Calculated properties

| compound | space group | theory | result |
|---|---|---|---|
| Zn$_4$InFeO$_7$ | P6$_3$/mmc, hexagonal | PBE+U | volume of the conventional unit cell (Z = 2) 324.0 Å³ |
| Zr$_2$SSe$_3$ | Pm, monoclinic | rev-vdW-DF2 | unit cell volume 147.1 Å³; number of formula units Z 1 |
| Mg$_3$BeP$_2$O | P4/mmm, tetragonal | r2SCAN | volume of the conventional unit cell (7 atoms) 119.8 Å³ |
| Rb$_2$MnI$_6$ | Fm$\bar{3}$m, cubic | r2SCAN+rVV10 | cell volume V 1388 Å³; number of formula units Z 4 |
| Hf$_2$ZrS$_4$Te$_2$ | P$\bar{3}$m1, trigonal | rev-vdW-DF2 | cell volume 221.7 Å³; number of atoms in the cell 9 |
| Al$_3$PSb$_2$ | Imm2, orthorhombic | PBEsol | unit cell volume (12 atoms) 310.9 Å³; volume per atom 25.91 Å³ |
| Ba$_4$Nb$_2$O$_9$ | P6$_3$/m, hexagonal | r2SCAN | unit cell volume (30 atoms) 531.3 Å³ |
| CaMgO2 | Pnma | r2SCAN | volume of the unit cell 188.2 Å³; number of atoms in the cell 16 |
| Ru$_2$TiGa | P4/mmm, tetragonal | r2SCAN | unit-cell volume (Z = 1) 55.40 Å³ |
| Hf$_2$Ta$_5$Ag | P4/mmm, tetragonal | r2SCAN | unit cell volume 151.2 Å³; number of atoms in the cell 8 |
| Ni$_3$Pt$_5$Si$_4$ | C2, monoclinic | optPBE-vdW | conventional cell volume 356.2 Å³; number of atoms in the cell 24 |
| ZnGa$_2$SiN$_4$ | Pmn2$_1$, orthorhombic | r2SCAN | unit cell volume (Z = 2) 173.0 Å³; volume per atom 10.81 Å³ |
| KNaNb$_2$O$_6$ (potassium sodium niobate) | Pmm2, orthorhombic | SCAN | volume of the conventional unit cell 129.5 Å³; number of atoms in the cell 10 |
| K$_2$SeBr$_6$ (potassium hexabromoselenate) | Fm$\bar{3}$m, cubic | PBEsol | cell volume (Z = 4) 1109 Å³ |
| Te$_3$SeO$_{12}$ | P2, monoclinic | PBEsol | volume of the unit cell 199.6 Å³; number of atoms in the cell 16; volume per atom 12.47 Å³ |
| InScB$_2$N$_4$ | I$\bar{4}$2m, tetragonal | BEEF-vdW | unit cell volume 159.1 Å³; number of formula units Z 2; volume per atom 9.944 Å³ |